First-principles data

crystal & space group & theory & result \\
\hline
Sr$_3$Co$_3$O$_8$ & Cm & r²SCAN+U & energy above hull 63 meV/atom; density 5.41 g/cm³ \\
CaLa2MoO6 & P21/c & r²SCAN+U & energy above hull 1 meV/atom; density 6.03 g/cm³ \\
C7H5O2Cl & P21 & r²SCAN+rVV10 & energy above hull 265 meV/atom; cohesive energy 5.12 eV/atom; density 1.69 g/cm³ \\
TlCoCl$_3$ (thallium cobalt trichloride) & Pbca & r²SCAN+U & energy above hull 0.0 meV/atom; density 4.92 g/cm³; formation energy with spin-orbit coupling -1.087 eV/atom \\
Ga4SnTe7 & Pc & r²SCAN+rVV10 & energy above hull 14 meV/atom; cohesive energy 3.12 eV/atom; density 5.35 g/cm³; formation energy with spin-orbit coupling -0.348 eV/atom \\
K$_2$GaCl$_4$F & P4/mmm & r²SCAN+rVV10 & energy above hull 10 meV/atom; cohesive energy 3.52 eV/atom; density 2.61 g/cm³ \\
TlNbV$_2$O$_8$ & Pnma & r²SCAN & energy above hull 0.0 meV/atom; cohesive energy 5.86 eV/atom; density 4.64 g/cm³; formation energy with spin-orbit coupling -2.462 eV/atom \\
KSrCrBr$_6$ & P$\bar{3}$1c & r²SCAN+U+rVV10 & energy above hull 62 meV/atom; density 3.63 g/cm³ \\